HfMn6TiV4 [I4/mmm, No. 139]
functional: DFT (r2SCAN)
remark: doubtful
cell volume V: 349.7 Å³
number of formula units Z: 2

rutile MgF2 [P42/mnm]
functional: PET-MAD-S 1.6 (machine-learned potential)
cell volume V: 64.79 Å³
number of atoms in the cell: 6

CuGaSrZn2 [Imm2, No. 44]
functional: PBEsol+D3(BJ)
cell volume V (Z = 2): 180.9 Å³

MgPtRhSc [F-43m, No. 216]
functional: DFT-PBEsol
cell volume V (Z = 4): 252.2 Å³

HfS3 [P21/m, No. 11]
functional: DFT (LDA)
cell volume V: 153.3 Å³
number of formula units Z: 2
volume per atom: 19.17 Å³

Ag3AuIn [Cm, No. 8]
functional: DFT-PBEsol
cell volume V (Z = 2): 178.7 Å³
volume per atom: 17.87 Å³

Ge6Sr7 [Pnma, No. 62]
functional: DFT (r2SCAN)
cell volume V (Z = 4): 1580 Å³

YAl3 [R-3m]
functional: DFT-PBEsol
cell volume V (hexagonal axes, Z = 3): 225.4 Å³